First-principles data

Sn$_{3}$Ge (Fm-3m, no. 225) / r2SCAN meta-GGA / unit cell volume: 397.3 Å³ / number of formula units Z: 4 / volume per atom: 24.83 Å³
MgGeP$_{2}$ (magnesium germanium phosphide) (R3m, no. 160) / PET-MAD-S 1.6 (machine-learned potential) / unit cell volume (hexagonal axes, Z = 3): 271.7 Å³ / volume per atom: 22.64 Å³